DFT results

formula & symmetry & theory & result \\
\hline
ZnNiY$_3$ & Fmmm & DFT-r2SCAN & plasma frequency 2.65 eV; rms Fermi velocity 2.80 ×10⁵ m/s; resistivity times mean free path 21.3 ×10⁻¹⁶ Ω m²; lowest plasma frequency 2.06 eV; highest plasma frequency 3.53 eV; resistivity times mean free path along best axis 12.8 ×10⁻¹⁶ Ω m² \\
VOF$_3$ (vanadium(V) oxyfluoride) & P2$_1$2$_1$2$_1$ & r2SCAN+rVV10 & mean Bader charge (V) 2.48 e; mean Bader charge (O) -0.78 e; mean Bader charge (F) -0.57 e \\